RPA+ on r2SCAN's orbitals run on GaSb, Zn_i migration, zinc-blende, net charge 0 (remark: At the lowest form or the saddle a carrier is only weakly bound, and spreads over much of the supercell; r2SCAN's gap at that k-point is only 0.46 eV in one structure, and the RPA is unsure at small gaps; r2SCAN's own value at that k-point differs by 0.43 eV from that with the cell's usual sampling, so the defect's levels disperse or its state differs) finished: migration barrier (in all three dimensions) = 1.44 eV